Calculated properties

Cs₂SrSn₄ (Cmcm) / r²SCAN / unit-cell volume 1377 Å³ / number of atoms in the cell 28 / volume per atom 49.19 Å³
AlZrNi₂In (Cmmm) / PBEsol / unit cell volume 314.7 Å³ / number of atoms in the cell 20